Computed values

Formula, Symmetry, Theory, Result
LiVF₄, Cmmm, r2SCAN, conventional cell volume 128.4 Å³; number of atoms in the cell 12
tetragonal BiCoO3, P4mm, r2SCAN, conventional cell volume (5 atoms) 65.55 Å³
Sn₅Si₃, P3m1, GFN1-xTB (tight binding), conventional cell volume 233.3 Å³; number of formula units Z 1; volume per atom 29.16 Å³
wurtzite InP, P63mc, PBEsol, conventional cell volume 101.5 Å³; number of formula units Z 2
W₅Ge₃, P6₃/mcm, PET-MAD-S 1.6 (machine-learned potential), conventional cell volume (Z = 2) 243.5 Å³; volume per atom 15.22 Å³
SrCeGd₁₁Cu₃O₂₄, P1, HSE06, conventional cell volume (Z = 1) 555.2 Å³
YAuSe2, P-421m, r2SCAN, conventional cell volume (8 atoms) 192.9 Å³; volume per atom 24.11 Å³
MgMoO₄, P2₁/c, LDA, conventional cell volume 634.8 Å³; number of formula units Z 4
Mn7Al10Bi2, P4/nmm, r2SCAN, conventional cell volume (Z = 2) 625.9 Å³
AgInSeTe, R3m, MACE-MPA-0 (machine-learned potential), "conventional cell volume (hexagonal axes, Z = 3) 386.9 Å³"
ZrTi₂Nb₂N₅, I4mm, r2SCAN, conventional cell volume 211.8 Å³; number of atoms in the cell 20; volume per atom 10.59 Å³
TaPO₅, C2/c, PBEsol, conventional cell volume (28 atoms) 361.6 Å³
Ca2WO5, C2/c, MACE-MPA-0 (machine-learned potential), conventional cell volume (32 atoms) 440.7 Å³
MgAu₆Ge₂, C2/m, r2SCAN, conventional cell volume 335.9 Å³; number of formula units Z 2; volume per atom 18.66 Å³
Ti2Hg, I4/mmm, PBEsol, conventional cell volume 105.3 Å³; number of formula units Z 2
Zr2AlC MAX phase, P63/mmc, PET-OMat-S (machine-learned potential), conventional cell volume (Z = 2) 139.1 Å³
Y₃NiB₅C₂, Cmcm, PBE, conventional cell volume 486.2 Å³; number of atoms in the cell 44; volume per atom 11.05 Å³
Fr₂KRhF₆, Fm3̄m, r2SCAN, conventional cell volume 767.6 Å³; number of atoms in the cell 40; volume per atom 19.19 Å³
PbSn2Se3, P-3m1, r2SCAN, conventional cell volume 168.1 Å³; number of atoms in the cell 6
Al(SeO₃)Br·6H₂O, R3, r2SCAN+rVV10, "conventional cell volume (hexagonal axes, Z = 3) 668.9 Å³"
AlMoSb₁₁As₁₁Te₃₆, P1, r2SCAN+rVV10, conventional cell volume (Z = 1) 1877 Å³
defect chalcopyrite CdGa₂S₄, I4̄, PBE, conventional cell volume (Z = 2) 330.0 Å³
Ru₂PtCuAl₂, C2, HSE06, conventional cell volume 163.1 Å³; number of formula units Z 2
Mg3ZnSSe3, R3m, PET-OMat-S (machine-learned potential), conventional cell volume (hexagonal axes) 603.3 Å³; number of formula units Z 3